Calculated properties

Compound; Symmetry; Method; Result
monoclinic lithium metaborate; -; r2SCAN+D4; "volume of the conventional unit cell 144.5 Å³; number of atoms in the cell 16; volume per atom 9.030 Å³"
rock-salt mercuric selenide; Fm-3m; SevenNet-l3i5 (machine-learned potential); volume of the conventional unit cell (8 atoms) 196.5 Å³
Ga8Te5Se2S; Pm; PET-OMAD-S+D3(BJ) (machine-learned potential); "volume of the conventional unit cell 413.8 Å³; number of formula units Z 1; volume per atom 25.86 Å³"
spinel ZnSc2O4; -; r2SCANh; volume of the conventional unit cell (56 atoms) 661.9 Å³